Computed values

compound  space group  system  method  remark  result
ZrTe3 (001) on a cubic TaN (100) substrate  -  -  r2SCAN+rVV10  -  work of separation 1.24 J/m²; shortest distance across 2.95 Å; contact potential 1.94 eV
Ru5RhAl6  Cmmm  -  DFT-r2SCAN  -  mean Bader charge (Ru) -2.09 e; mean Bader charge (Rh) -1.99 e; mean Bader charge (Al) 2.07 e
(110)-oriented PdLi3 surface  Fm-3m  PdLi3-terminated, with PdLi3 beneath  DFT-r2SCAN  -  work function 3.20 eV
Pd3Pt3In2  Pmmm  -  DFT-r2SCAN  -  nearest neighbours (Pd–In) 2.81 Å; nearest neighbours (Pt–Pt) 2.81 Å; nearest neighbours (Pd–Pt) 2.82 Å
Sc6As3P2S  C2/m  -  DFT-r2SCAN  -  energy of formation -1.74 eV per atom
V2GaInO8  P-1  2:2 superlattice  DFT-HSE06  -  energy of formation -2.12 eV per atom
CdZnSe2  R3m  +1% biaxial strain in the (0001) plane  DFT-r2SCAN  -  strain normal to the (0001) plane -0.731 %
WTa  Imma  -  DFT-r2SCAN  -  plasma energy 6.6 eV; root mean square Fermi speed 0.66 ×10⁶ m/s; states of both spins at Fermi level 0.65 per eV per atom; electron phonon coupling lambda 0.34; transport electron phonon coupling 0.32; phonon energy below which half of the transport coupling lies 18 meV
NiCo5O12  P-1  -  r2SCAN+U+rVV10  -  electron mass within layers 2.9 m_e; electron density of states mass 5.7 m_e; effective density of conduction states at 300 K 3.4e+20 per cm³; distance to the next conduction band of its spin 0.02 eV; hole mass 2.3 m_e; hole mass within layers 2.8 m_e
Rh2IrZn9  P-1  -  DFT-r2SCAN  -  plasma frequency 4.22 eV; rms Fermi velocity 5.05 ×10⁵ m/s; resistivity times mean free path 14.8 ×10⁻¹⁶ Ω m²; lowest plasma frequency 3.79 eV; highest plasma frequency 4.84 eV; resistivity times mean free path along best axis 11.5 ×10⁻¹⁶ Ω m²
Hg3MgSe4  P-43m  mobile electrons  HSE06 with spin–orbit coupling  -  Seebeck coefficient at 300 K (doping 1e+18 per cm³) -166 μV/K; Seebeck coefficient at 300 K (doping 1e+19 per cm³) -53 μV/K
(001)-oriented β-Ag2Se surface  -  -  r2SCAN+rVV10  -  work function 5.31 eV
Cu2PdSe4  Imma  -  DFT-PBEsol  -  density of states within about 0.4 eV of the Fermi level 0.626 states/eV per atom
Fe0.75Al0.25F3  R-3c  random alloy  DFT-HSE06  -  calculated band gap 5.44 eV
PbSnTe2  P4/mmm  holes  HSE06 with spin–orbit coupling  -  Seebeck coefficient at 600 K (doping 1e+18 per cm³) 13 μV/K; Seebeck coefficient at 600 K (doping 1e+19 per cm³) 74 μV/K; Seebeck coefficient at 600 K (doping 1e+20 per cm³) 116 μV/K; Seebeck coefficient at 600 K (doping 1e+21 per cm³) 75 μV/K
CdMgSe2  P-4m2  F_{Se} defect, Δμ at the growth limit of lowest defect ΔHf  r2SCAN+rVV10 with HSE06 band edges  further charges may be stable  formation energy with Fermi level in mid gap 1.17 eV
TaSnYb2O6  C2/m  -  DFT-r2SCAN  -  sizes of spin moments (with spin-orbit coupling, Yb) 0.39 μB; net spin moment (with spin-orbit coupling) 0.76 μB per formula unit
BeCdS2  Pna21  -  r2SCAN's bands fitted to HSE06's (with spin-orbit coupling)  -  band gap of the bands used, in HSE06 with spin-orbit coupling 3.62 eV
Au2MgBa  R-3m  -  DFT-r2SCAN  -  interband ε2 (3 eV) 4.0; interband ε2 (5 eV) 4.7
(001)-oriented SnTi2Sc surface  Cmcm  SnTi2Sc-terminated, with SnTi2Sc beneath  DFT-r2SCAN  -  surface energy 1.82 J/m²
Cr5RaSe8  C2/m  -  DFT-r2SCAN  -  field gradient Vzz (Ra) 30.3 ×10²¹ V/m²; field gradient's asymmetry (Ra) 0.55
RuMnY  Imma  -  DFT-r2SCAN  -  states at the Fermi level 0.71 per eV per atom
BaSiTeO6  P-31c  -  DFT-r2SCAN  -  electron density of states mass 0.61 m_e; effective density of conduction states at 300 K 1.2e+19 per cm³; distance to the next conduction band 0.24 eV; hole mass 5.7 m_e; hole density of states mass 18 m_e; effective density of valence states at 300 K 1.9e+21 per cm³
ZnBeS2  Pmn21  at 600 K  DFT-r2SCAN  -  cubic forces at classical thermal displacements percent of harmonic 24; four phonon percent of heat carrying phonons scattering 12; tunnelling percent of conductivity 2